Calculated properties

According to HSE06, RbNaNi2Cl8 in R-3, No. 148 has a maximum absolute local magnetic moment on Ni (atomic-sphere integration) of 1.90 μB and a maximum absolute local magnetic moment on Cl (atomic-sphere integration) of 0.19 μB.

At the HSE06 level, NiSnF4 in P-1, No. 2 shows a maximum absolute local magnetic moment on Ni (atomic-sphere integration) of 1.76 μB.

According to HSE06, KTlMnBr4 in P21/m, No. 11 has a maximum absolute local magnetic moment on Mn (atomic-sphere integration) of 4.40 μB.

At the HSE06 level, Bi6SnO12 in R-3, No. 148 shows a maximum absolute local magnetic moment on O (atomic-sphere integration) of 0.17 μB.

According to HSE06, K2TlFeF6 in P21/c, No. 14 has a maximum absolute local magnetic moment on Fe (atomic-sphere integration) of 4.12 μB.

At the HSE06 level, KPbFe2Br8 in C2/m shows a maximum absolute local magnetic moment on Fe (atomic-sphere integration) of 3.75 μB.

At the HSE06 level, Ag6SnF12 in R-3 shows a maximum absolute local magnetic moment on Ag (atomic-sphere integration) of 0.22 μB.

According to HSE06, Cs2FeCl4 in I4/mmm has a maximum absolute local magnetic moment on Fe (atomic-sphere integration) of 3.60 μB.

According to HSE06, NbTe2 in P63/mmc, No. 194 has a maximum absolute local magnetic moment on Nb (atomic-sphere integration) of 0.70 μB.

At the HSE06 level, ZnMnTa2O8 in C2 shows a maximum absolute local magnetic moment on Mn (atomic-sphere integration) of 2.58 μB.

At the HSE06 level, NH4NaNi3(P2O7)2·2H2O in C2/c, No. 15 shows a maximum absolute local magnetic moment on Ni (atomic-sphere integration) of 1.75 μB.

According to HSE06, La5Sn2O12 in C2/m, No. 12 has a maximum absolute local magnetic moment on O (atomic-sphere integration) of 0.22 μB.